Simulation summary

According to r2SCAN, boron monosulfide (BS) in P2/m, No. 10 has a volume of 13.6 Å³/atom. At the r2SCAN level, Nb$_2$PdSe$_5$ in C2/m, No. 12 shows a resistivity times mean free path along worst axis of 111 ×10⁻¹⁶ Ω m². At the r2SCAN with HSE06 band edges level, zinc substituting for copper (Zn_Cu) in CuMgO4V in No. 63 (in the growth limit that most favours this defect) (remark: further charges may be stable) shows a formation energy with Fermi level in mid gap of 0.79 eV. At the r2SCAN level, Au$_3$TiZn$_5$ in P6$_3$/mcm, No. 193 shows a net moment of 0.00 μB/atom.